Calculated properties

[r²SCAN] Rb6Ti7Te14 [P-3]: conventional cell volume = 882.4 Å³, number of formula units Z = 1, volume per atom = 32.68 Å³
[PET-OMat-S (machine-learned potential)] Ag3Sb [Pmm2]: unit cell volume (4 atoms) = 80.85 Å³, volume per atom = 20.21 Å³
[HSE12] orthorhombic Nb2Au [Fmmm, no. 69]: unit cell volume = 209.0 Å³, number of atoms in the cell = 12
[r²SCAN] monoclinic CrNi2Ga2 [C2/m, no. 12]: volume of the conventional unit cell (160 atoms) = 2152 Å³, volume per atom = 13.45 Å³
[r²SCAN] D1a WNi4: volume of the conventional unit cell (10 atoms) = 113.5 Å³
[GGA-PBEsol] monoclinic BaCa3ZnTe5 [Cm, no. 8]: unit cell volume (Z = 2) = 641.0 Å³
[GGA-PBEsol] orthorhombic PdPtGe2 [Pmc21, no. 26]: unit cell volume (8 atoms) = 128.1 Å³
[r²SCAN] orthorhombic La2Pd3Ge5 [Ibam, no. 72]: unit cell volume (Z = 4) = 782.4 Å³